First-principles data

## monoclinic chromium orthoniobate (C2/m, monoclinic), at 300 K
r2SCAN+U results
cutoff frequency for 50% of the phonon heat transport: 79 1/cm
cutoff frequency for 90% of the phonon heat transport: 252 1/cm

## monoclinic CuCr(PO4)2 (P2_1/m, monoclinic), at 300 K
r2SCAN+U results
cutoff frequency for 50% of the phonon heat transport: 70 1/cm
cutoff frequency for 90% of the phonon heat transport: 170 1/cm

## orthorhombic Ag2BiAlS4 (Pmn2_1, orthorhombic), at 300 K
DFT-r2SCAN results
cutoff frequency for 50% of the phonon heat transport: 23 1/cm
cutoff frequency for 90% of the phonon heat transport: 166 1/cm

## rhombohedral In2AlCrO6 (R3, rhombohedral), at 600 K
r2SCAN+U results
cutoff frequency for 50% of the phonon heat transport: 72 1/cm
cutoff frequency for 90% of the phonon heat transport: 145 1/cm

## NaBa3BiO6 (R-3c), at 600 K
DFT-r2SCAN results
cutoff frequency for 50% of the phonon heat transport: 44 1/cm
cutoff frequency for 90% of the phonon heat transport: 122 1/cm

## Gd2OS2 (P21/c), at 600 K
DFT-r2SCAN results
cutoff frequency for 50% of the phonon heat transport: 43 1/cm
cutoff frequency for 90% of the phonon heat transport: 133 1/cm

## Na2AgF4 (P21/c), at 300 K
DFT-r2SCAN results
cutoff frequency for 50% of the phonon heat transport: 49 1/cm
cutoff frequency for 90% of the phonon heat transport: 160 1/cm

## orthorhombic Cu3AsSe2S2 (Fmm2, orthorhombic), at 300 K
DFT-r2SCAN results
cutoff frequency for 50% of the phonon heat transport: 35 1/cm
cutoff frequency for 90% of the phonon heat transport: 80 1/cm

## FeSn(PO4)2 (P21/m), at 600 K
r2SCAN+U results
cutoff frequency for 50% of the phonon heat transport: 54 1/cm
cutoff frequency for 90% of the phonon heat transport: 145 1/cm

## tetragonal BeZnSn2As4 (I-4, tetragonal), at 300 K
DFT-r2SCAN results
cutoff frequency for 50% of the phonon heat transport: 46 1/cm
cutoff frequency for 90% of the phonon heat transport: 91 1/cm

## tetragonal Ba2HfZrN4 (P4mm, tetragonal), at 300 K
DFT-r2SCAN results
cutoff frequency for 50% of the phonon heat transport: 69 1/cm
cutoff frequency for 90% of the phonon heat transport: 419 1/cm

## rhombohedral ZnMnSn2O6 (R3, rhombohedral), at 300 K
r2SCAN+U results
cutoff frequency for 50% of the phonon heat transport: 59 1/cm
cutoff frequency for 90% of the phonon heat transport: 155 1/cm

## cubic magnesium cobalt sulfide (Fd-3m, cubic), at 300 K
DFT-r2SCAN results
cutoff frequency for 50% of the phonon heat transport: 72 1/cm
cutoff frequency for 90% of the phonon heat transport: 204 1/cm

## CoGeTeO6 (P-31c), at 600 K
r2SCAN+U results
cutoff frequency for 50% of the phonon heat transport: 79 1/cm
cutoff frequency for 90% of the phonon heat transport: 261 1/cm

## monoclinic IrSbS4 (C2/m, monoclinic), at 300 K
r2SCAN+rVV10 results
cutoff frequency for 50% of the phonon heat transport: 71 1/cm
cutoff frequency for 90% of the phonon heat transport: 134 1/cm

## triclinic Nd2Cu(SO4)2(TeO3)2 (P-1, triclinic), at 300 K
DFT-r2SCAN results
cutoff frequency for 50% of the phonon heat transport: 42 1/cm

## Sc2Te3 (Fddd), at 600 K
r2SCAN+rVV10 results
cutoff frequency for 50% of the phonon heat transport: 35 1/cm
cutoff frequency for 90% of the phonon heat transport: 82 1/cm

## triclinic Fe14O15 (P-1, triclinic), at 600 K
r2SCAN+U results
cutoff frequency for 50% of the phonon heat transport: 67 1/cm
cutoff frequency for 90% of the phonon heat transport: 181 1/cm

## double perovskite Cs2AgAuCl6 (I4/mmm, tetragonal), at 300 K
r2SCAN+rVV10 results
cutoff frequency for 50% of the phonon heat transport: 28 1/cm
cutoff frequency for 90% of the phonon heat transport: 70 1/cm

## tetragonal CrGeWO6 (P4_2nm, tetragonal), at 300 K
r2SCAN+U results
cutoff frequency for 50% of the phonon heat transport: 76 1/cm
cutoff frequency for 90% of the phonon heat transport: 187 1/cm

## Cd3BeS4 (P-43m), at 600 K
DFT-r2SCAN results
cutoff frequency for 50% of the phonon heat transport: 36 1/cm
cutoff frequency for 90% of the phonon heat transport: 84 1/cm